Calculated properties

crystal  space group  theory  result
NbS$_{4}$Ti  Pmn2$_{1}$  PBEsol  unit cell volume (12 atoms) 221.9 Å³
ErLiS$_{2}$  P6$_{3}$mc  r2SCAN  unit cell volume (8 atoms) 160.6 Å³